We ran Boltzmann equation in PET-MAD, on a structure that the potential relaxed and DFT didn't on the strontium zinc arsenide Sr$_2$ZnAs$_2$ (Pnma, no. 62) (temperature: 300) and found that its isotropic average of the lattice thermal conductivity κ$_l$ at 300 K from MLP-based BTE calculations is 1.57 W m⁻¹ K⁻¹, its phonon thermal conductivity in the direction of highest conductivity at 300 K from Boltzmann transport calculations with an ML potential is 1.70 W m⁻¹ K⁻¹, its lowest directional lattice thermal conductivity at 300 K from the Boltzmann transport equation with a machine-learning interatomic potential is 1.49 W m⁻¹ K⁻¹, its κ$_L$,max/κ$_L$,min at 300 K (MLIP, BTE) is 1.14, its average lattice thermal conductivity without isotope scattering at 300 K from the Boltzmann transport equation with a machine-learned interatomic potential is 1.58 W m⁻¹ K⁻¹ and its MLIP-BTE average phonon linewidth normalized by frequency at 300 K is 1.80 %.
When O vacancy in LaTaO4 (Cmc21) (site 4a at 0 0.09 0.58) is calculated with DD-RSH-CAM (remark: further charges may be stable; The perfect crystal gains by a distortion that a defect or a carrier set off in the larger supercell, so it is probably unstable at 0 K, and these numbers are for the undistorted form), the zero-phonon energy for hole capture at a centre of charge +1 is 4.82 eV, the lattice relaxation energy for hole capture by the +1 charge state is 1.20 eV, the average phonon energy for hole capture in charge state +1 is 58 meV, the lower-bound Huang-Rhys factor for capture of a hole by the defect with charge +1 is 20.6, the classical activation energy for non-radiative capture of a hole by the defect with charge +1 is 2.74 eV and the photoluminescence peak energy for radiative recombination of a valence-band hole with the defect in charge state +1 is 3.62 eV.
When Fe3Co (phase not stated) is measured, the saturation magnetisation is 2.504 T (298 K). We ran r²SCAN+SOC on Fe3Co (C2/m) and found that its spin-only saturation magnetization μ₀M_s is 2.49 T.
When Mg$_4$CuIn$_3$ intermetallic (P4/mmm, no. 123) is calculated with DFT-r2SCAN, the Cu 3d partial density of states at the Fermi level per eV per Cu atom is 0.052, the In 5s partial density of states at the Fermi level per eV per In atom is 0.11 and the In 5p partial density of states at the Fermi level per eV per In atom is 0.39.
When the mercury cadmium sulfide HgCdS$_2$ (Pmn2$_1$, no. 31) is calculated with r²SCAN+rVV10, the occupation n_5d per Hg atom is 10, the occupied Hg 5d band center relative to the valence band maximum is -6.29 eV, the occupation n_4d per Cd atom is 10, the occupied Cd 4d band center relative to the valence band maximum is -7.89 eV, the occupation n_3p per S atom is 5.1 and the occupied S 3p band center relative to the valence band maximum is -2.41 eV.
We ran r²SCAN with HSE06 band edges on interstitial N in Li2CN2 (I4/mmm) and found that its (1+/0) defect level above the top of the valence band is 2.61 eV, its (1+/0) defect level below the bottom of the conduction band is 2.28 eV, its (0/1−) defect level above the top of the valence band is 3.47 eV, its (0/1−) defect level below the bottom of the conduction band is 1.42 eV, its (1−/2−) defect level above the top of the valence band is 4.00 eV and its (1−/2−) defect level below the bottom of the conduction band is 0.89 eV.
We ran r²SCAN+SOC on NaMn(CO3)2 (P-1) and found that its magnetocrystalline anisotropy constant is 1.02 MJ/m³ and its E$_{MAE}$ is 0.67 meV per magnetic atom.
When Pb$_3$SnS$_2$Se$_2$ (P4/mmm, no. 123) is calculated with PET-OMat-S (machine-learned potential), the Voigt–Reuss–Hill shear modulus is 23.67 GPa, the VRH Young's modulus is 61.17 GPa, the elastic constant C$_{11}$ is 79.68 GPa, the elastic constant C$_{12}$ is 52.64 GPa, the elastic constant C$_{13}$ is 14.98 GPa and the elastic constant C$_{33}$ is 117.2 GPa.
When the strontium gold scandium telluride SrAuScTe$_3$ (Pnma, no. 62) is calculated with r²SCAN+rVV10, the calculated direct band gap is 0.59 eV and the calculated band gap with SOC is 0.48 eV.
When CsC$_2$O$_2$(100) surface (C2/m, no. 12) (terminated by Cs over 2 O, from the bulk band edges) is calculated with DFT-HSE06, the surface IP is 4.60 eV.
When Mg$_4$Pt$_2$GaPb intermetallic (P-6m2, no. 187) is calculated with DFT-HSE06, the electronic DOS in a window of about ±0.2 eV centered on the Fermi energy is 0.163 states/eV per atom.
We ran BLYP on Al$_5$PAs$_3$Sb (Imm2, no. 44) (remark: doubtful) and found that its harmonic mean of the directional hole effective masses is 0.241 m₀.
When AlGaTe3 (Cc) (+2% biaxial strain in the (100) plane) is calculated with DFT-r2SCAN, the calculated smallest direct gap is 0.948 eV.
We ran sX-LDA on a (10-11)-oriented slab of aluminum boride AlB$_2$ (~10 Å thick) and found that its calculated electronic band gap is 0.00 eV.
We ran r²SCAN+SOC on NH$_4$MgPO$_4$·6H$_2$O (Pmn2$_1$, no. 31) and found that its valence-band spin splitting is 3 meV and its CB spin splitting is 0.00 meV.
We ran r²SCAN+rVV10 on C$_{12}$H$_8$FeN$_{10}$ (C2/m, no. 12) and found that its occupation n_1s per H atom is 0.6 and its occupied H 1s band center relative to the valence band maximum is -7.14 eV.
We ran DFT-r2SCAN on the yttrium chromium zinc carbide Y$_2$CrZnC (P4/mmm, no. 123) and found that its average volume per atom is 19.4 Å^3/atom.
When YPTeSe$_3$ (P-1, no. 2) is calculated with r²SCAN+rVV10, the V$_{zz}$(Y) is -4.16 ×10²¹ V/m², the yttrium electric field gradient (EFG) asymmetry parameter is 0.76, the V$_{zz}$(P) is -1.30 ×10²¹ V/m², the phosphorus electric field gradient (EFG) asymmetry parameter is 0.28, the V$_{zz}$(Te) is 69.7 ×10²¹ V/m² and the tellurium electric field gradient (EFG) asymmetry parameter is 0.07.
When NaZr$_8$Al$_2$Bi$_4$N$_4$ (Pm, no. 6) is calculated with DFT-r2SCAN, the heat of formation is -1.00 eV atom⁻¹.
We ran DFT-r2SCAN on InAl$_4$N$_2$P$_3$ (R3m, no. 160) (+3% (10-10) biaxial strain, out-of-plane dimension fixed) and found that its average nearest-neighbor distance ⟨d$_{NN}$⟩ is 2.130 Å, its smallest first-neighbour distance of nitrogen is 1.902 Å and its maximum first-shell bond length around nitrogen is 1.914 Å.
When the barium yttrium sulfide BaY$_2$S$_4$ (Pnma, no. 62) is calculated with r²SCAN+rVV10, the V$_{zz}$(Ba) is 3.53 ×10²¹ V/m², the barium electric field gradient (EFG) asymmetry parameter is 0.79, the modulus of the barium nuclear quadrupole coupling e²Qq/h is 20.1 MHz and the highest nuclear quadrupole resonance frequency of barium is 11.0 MHz.
When Ca$_3$NiZn$_2$ intermetallic (Pnma, no. 62) is calculated with DFT-r2SCAN, the Ca 3d partial density of states at the Fermi level per eV per Ca atom is 0.55, the Ni 3d partial density of states at the Fermi level per eV per Ni atom is 0.47 and the Zn 3d partial density of states at the Fermi level per eV per Zn atom is 0.007.
We ran DFT-PBEsol on Ag$_2$Co$_5$ intermetallic (I4/mmm, no. 139) and found that its lowest zone-center optical phonon frequency (negative if imaginary) is 72.14 1/cm.
We ran DFT-r2SCAN on the scandium hafnium antimonide ScHf$_2$Sb (Cmcm, no. 63) and found that its DOS at the Fermi level (SOC included) is 0.76 per eV per atom.